Calculated properties

(001)-oriented CeIr2Zn2 surface (No. 139) by learned potential, on a structure that it relaxed and DFT didn't → MLIP adsorption energy of N (MLIP-relaxed structure, no DFT relaxation) 0.10 eV, MLIP adsorption energy of O (MLIP-relaxed structure, no DFT relaxation) -0.75 eV, nitrogen adsorption energy minus oxygen adsorption energy from a machine-learning force field (MLFF), on an MLFF-optimised structure not optimised by DFT 0.86 eV